formula, space group, case, method, result
Al4Sb3As, R3m, -, PET-MAD-S 1.6 (machine-learned potential), B0 54 GPa
CuPtF₆, P1̄, -, DFT (PBE), E_f -1.40 eV/atom
Ba3Mn2Hg2As2, I4/mmm, -, DFT (r2SCAN), maximum local moment m_max 3.90 μ_B; saturation magnetization 0.00 T; magnitude of the spin polarisation of the Fermi-level density of states 0.0 %; energy advantage of parallel spin alignment over the best alternative arrangement -309 meV per magnetic atom
PAsO₄, Pnma, under biaxial strain of -0.8% in the (001) plane, rev-vdW-DF2, hole conductivity effective mass (directional harmonic mean) 2.726 m_e
LiMnN, F4̄3m, -, DFT (r2SCAN), density 4.22 g/cc; energy relative to competing phases 113 meV per atom; E_coh 3.68 eV/atom
TiGeSi2O8, C2, -, DFT (r2SCAN), mean atomic volume 15.8 A^3/atom
Cs2P4O11, C2, -, DFT (r2SCAN), density 3.06 g/cc; energy relative to competing phases -15 meV per atom; E_coh 5.04 eV/atom
Mn₃As₂, Ibam, -, hybrid DFT (HSE06), calculated electronic band gap 1.59 eV
Bi₂MgMnO₆, R3, -, r²SCAN+U, mean atomic volume 12.0 A^3/atom
CoNiTiSnO₆, R3, -, DFT (PBEsol), mean atomic volume 10.5 A^3/atom
Pa₁₄Ni₈Cu₄₂Al, P6̄, -, DFT (r2SCAN), E_f -0.12 eV/atom
δ-tungsten mononitride, -, constrained to the WC lattice, DFT-LDA, DOS within ~0.2 eV of EF 0.483 states/eV per atom; ⟨vF⟩ 7.239 10⁵ m/s